First-principles data

Formula; Space group; System; Functional; Remark; Result
RaMnP2O7; P-1; -; r2SCAN+U; -; "C44 27.5 GPa; C55 23.9 GPa; C66 22.4 GPa; C14 -2.3 GPa; C15 0.6 GPa; C16 8.0 GPa"
scandium oxysulfide; No. 194; zirconium replacing scandium; HSE06; -; "E(+/0) - E_VBM 3.05 eV; E_CBM - E(+/0) 0.13 eV"
amorphous P5Se51S44; -; -; r2SCAN+rVV10; "a learned potential made the glass; this method failed its lab check; its conductivities tend to be low"; "vibrational thermal conductivity at 100 K in the Allen–Feldman model 0.118 W/m·K; vibrational thermal conductivity at 150 K in the Allen–Feldman model 0.123 W/m·K; vibrational thermal conductivity at 200 K in the Allen–Feldman model 0.125 W/m·K; vibrational thermal conductivity at 250 K in the Allen–Feldman model 0.126 W/m·K; vibrational thermal conductivity at 400 K in the Allen–Feldman model 0.127 W/m·K; vibrational thermal conductivity at 500 K in the Allen–Feldman model 0.128 W/m·K"
Pr₃AsS₅Cl₂; No. 9; -; r2SCAN; without LO-TO splitting; top zone-centre optical mode 369 cm-1
CuNiF₄; No. 14; -; r2SCAN+U; -; "energy above the convex hull 6 meV/atom; crystallographic density D_x 4.90 g/cm³"
Zr4Al2S; C2/m; -; r2SCAN; -; "principal component of the electric field gradient at the aluminum site -1.45 ×10²¹ V/m²; quadrupole asymmetry parameter for aluminum 0.78; magnitude of e²qQ/h at the Al site 5.13 MHz; position of the highest-frequency peak in the aluminum NQR spectrum 1.41 MHz; principal component of the electric field gradient at the sulfur site -1.36 ×10²¹ V/m²; quadrupole asymmetry parameter for sulfur 0.10"
InAlTeS₂; No. 8; -; HSE12s; -; "theoretical E_g^dir 1.158 eV; harmonic mean of the directional hole effective masses 0.508 mₑ"
Sr₃B₂Se₆; No. 15; -; r2SCAN+rVV10; -; "r.m.s. amplitude of vibration of strontium parallel to the a axis at 298 K 0.109 Å; u_rms(Sr) along b at 298 K 0.118 Å; 298 K rms displacement ⟨u_c²⟩^(1/2) of strontium atoms 0.116 Å; r.m.s. amplitude of vibration of boron parallel to the a axis at 298 K 0.110 Å; u_rms(B) along b at 298 K 0.104 Å; 298 K rms displacement ⟨u_c²⟩^(1/2) of boron atoms 0.108 Å"
NdCoAsO; No. 129; -; r2SCAN; -; "first-neighbor distance r(Co–As) 2.31 Å; first-neighbor distance r(Nd–O) 2.33 Å"
La2O2(CN2); P-3m1; -; r2SCAN; -; ε(0) 13
La₂TiPt₄Sn₃; No. 115; -; r2SCAN; -; "principal component of the electric field gradient at the lanthanum site 4.67 ×10²¹ V/m²; quadrupole asymmetry parameter for lanthanum 0.62; magnitude of e²qQ/h at the La site 23.2 MHz; position of the highest-frequency peak in the lanthanum NQR spectrum 4.78 MHz; principal component of the electric field gradient at the titanium site 0.72 ×10²¹ V/m²; quadrupole asymmetry parameter for titanium 0.00"
Cu2Ta4O11; C2/c; -; r2SCAN; -; high-frequency dielectric constant ε_∞ (r2SCAN) 5.86
La3CuGeS7; P63; N on S's site, site 6c at 0.11 0.59 0.73; r2SCAN with HSE06 band edges; further charges may be stable; "number of unpaired electrons in the 0 charge state 1; number of unpaired electrons in the -1 charge state 0.00"
LiLa₂NbO₆; No. 14; -; r2SCAN; -; "energy above the convex hull 5 meV/atom; cohesion energy 6.61 eV per atom; crystallographic density D_x 6.10 g/cm³"
LaMg₂TaN₄; No. 31; at 600 kelvin; r2SCAN; -; "median v_g of heat-carrying phonons along the direction of lowest κ 1.9 km/s; median τ_ph (heat carriers, lowest-κ direction) 14 ps"
ZnIn₂SnO₆; No. 146; p-type carriers; HSE06 + SOC; -; "thermoelectric power at 900 K and a carrier density of 1e+18 cm⁻³ 904 μV/K; thermoelectric power at 900 K and a carrier density of 1e+19 cm⁻³ 706 μV/K; thermoelectric power at 900 K and a carrier density of 1e+20 cm⁻³ 508 μV/K; thermoelectric power at 900 K and a carrier density of 1e+21 cm⁻³ 310 μV/K"
calcium fluoride; No. 225; calcium-site vacancy; HSE06; -; "E(-/2-) - E_VBM 1.89 eV; E_CBM - E(-/2-) 7.56 eV"
SrLa₂ZrO₆; No. 146; -; r2SCAN; -; "vibrational Helmholtz free energy at 50 K 52 meV/atom; vibrational Helmholtz free energy at 100 K 50 meV/atom; vibrational Helmholtz free energy at 200 K 37 meV/atom; vibrational Helmholtz free energy at 298 K 17 meV/atom; vibrational Helmholtz free energy at 600 K -86 meV/atom; vibrational Helmholtz free energy at 1000 K -280 meV/atom"
Ni2PtF8; C2/m; -; r2SCAN+U; -; bulk elastic modulus 85 GPa
Ba₂MgAs₂; No. 14; -; r2SCAN; -; r2SCAN band gap before spin-orbit correction 1.74 eV
CaPt₄Ga₆; No. 187; -; r2SCAN; -; "Ca 3d partial density of states at the Fermi level per eV per Ca atom 0.24; Pt 5d partial density of states at the Fermi level per eV per Pt atom 0.23; Ga 4s partial density of states at the Fermi level per eV per Ga atom 0.090; Ga 4p partial density of states at the Fermi level per eV per Ga atom 0.31"
NiS(101̄1)/BeO(112̄0) Schottky contact; -; -; r2SCAN+rVV10 with HSE06 band edges; this method failed a lab check: a barrier's change between two metals on one substrate; "n-type barrier height 6.14 eV; p-type barrier height 3.45 eV"
Ag₄FeF₈; No. 12; -; r2SCAN+U; -; "C44 12.8 GPa; C55 16.5 GPa; C66 12.3 GPa; C15 13.7 GPa; C35 11.6 GPa"
V₃Mo₄; No. 148; -; r2SCAN; -; "average QTAIM atomic volume of V 10.8 Å3; average QTAIM atomic volume of Mo 17.3 Å3"
Cd₄ZnSeTe₄; No. 119; biaxial ε_∥ = -0.75%, (001) plane; Stillinger-Weber (force field); -; lowest q = 0 optical phonon frequency ν_opt (minus sign if imaginary) 40.51 cm-1
CaLaMnNbO6; Pc; -; r2SCAN+U; -; "principal component of the electric field gradient at the niobium site -1.60 ×10²¹ V/m²; quadrupole asymmetry parameter for niobium 0.97; magnitude of e²qQ/h at the Nb site 12.4 MHz; position of the highest-frequency peak in the niobium NQR spectrum 1.89 MHz"
HgIF; P21/m; -; r2SCAN+rVV10 shifted to the HSE06 gap; -; "theoretical excess of the optical onset over the energy gap 0.28 eV; direct absorption onset at α = 10 μm⁻¹ 2.94 eV; α_dir(589 nm) 2.9 per μm; photovoltaic efficiency limit of a 0.5 μm film from direct optical transitions 18.9 %"
LaNi3B; Imma; -; r2SCAN; -; "magnitude of e²qQ/h at the B site 0.644 MHz; position of the highest-frequency peak in the boron NQR spectrum 0.330 MHz"
a-Si₈₈H₁₂ (2.258 g/cm3); -; -; r2SCAN+rVV10; a learned potential made the glass; pressure P 1.9 GPa
Fe₃GaSn₂; No. 191; -; PBEsol+DMFT at 600 K with a fixed double counting; -; minimum of the magnetic-ion character at the VBM and at the CBM (DMFT, 0 if gapless or if the gap is set by a wide band) 0.00 %
tin(II) monofluorophosphate; No. 14; hydrogen interstitial; r2SCAN+rVV10 with HSE06 band edges; -; "E(+/-) - E_VBM 2.00 eV; E_CBM - E(+/-) 2.45 eV"
half-Heusler ScPtSb; No. 216; -; r2SCAN; -; "largest longitudinal piezoelectric stress constant 0.12 C/m2; longitudinal d_max 0.9 pC/N; maximum shear piezoelectric response d_shear 1.5 pC/N; magnitude of the piezoelectric charge constant under hydrostatic pressure 0.0 pC/N; longitudinal piezoelectric g constant maximised over direction 5.2 mV m/N; max. thickness-mode k² 0.0 %"